{"formula": "ordered CdTe₀.₇₅Se₀.₂₅", "sg": "R3m", "xc": "r²SCAN+rVV10 and r²SCAN", "electron Frohlich coupling": 0.313, "electron polaron binding [meV]": 6.8, "electron polaron mass [m_e]": 0.099, "hole Frohlich coupling": 0.744, "hole polaron binding [meV]": 16, "hole polaron mass [m_e]": 0.58}
{"formula": "schafarzikite-type zinc antimonite", "xc": "r²SCAN", "electron Frohlich coupling": 3.67, "electron polaron binding [meV]": 189, "mean longitudinal polar phonon [meV]": 50}
{"formula": "In₃BiSr₂O₈", "sg": "R3m", "xc": "r²SCAN", "electron Frohlich coupling": 1.73, "electron polaron binding [meV]": 107, "electron polaron mass [m_e]": 0.88, "hole Frohlich coupling": 3.11, "hole polaron binding [meV]": 199, "mean longitudinal polar phonon [meV]": 61}
{"formula": "bismuth selenide (Bi₂Se₃)", "sg": "P2₁/m", "xc": "r²SCAN+rVV10 and r²SCAN", "electron Frohlich coupling": 0.656, "electron polaron binding [meV]": 12, "electron polaron mass [m_e]": 0.19, "hole Frohlich coupling": 1.63, "hole polaron binding [meV]": 30, "hole polaron mass [m_e]": 1.3}
{"formula": "SrZn(AsO4)(OH)", "sg": "P212121", "xc": "r²SCAN", "electron Frohlich coupling": 2.33, "electron polaron binding [meV]": 122, "electron polaron mass [m_e]": 0.64, "hole Frohlich coupling": 5.93, "mean longitudinal polar phonon [meV]": 51}
{"formula": "Al₂SrSiO₆", "sg": "C2/c", "xc": "r²SCAN", "electron Frohlich coupling": 2.84, "electron polaron binding [meV]": 159, "electron polaron mass [m_e]": 0.82, "hole Frohlich coupling": 6.81, "mean longitudinal polar phonon [meV]": 54}
{"formula": "K3Zn2F7", "sg": "I4/mmm", "xc": "r²SCAN", "electron Frohlich coupling": 4.22, "electron polaron binding [meV]": 192, "electron polaron mass [m_e]": 1.4, "hole Frohlich coupling": 7.57, "mean longitudinal polar phonon [meV]": 43}
{"formula": "In₄CdP₄S", "sg": "R3m", "xc": "r²SCAN+rVV10 and r²SCAN", "electron Frohlich coupling": 0.166, "electron polaron binding [meV]": 6.6, "electron polaron mass [m_e]": 0.090, "hole Frohlich coupling": 0.460, "hole polaron binding [meV]": 18}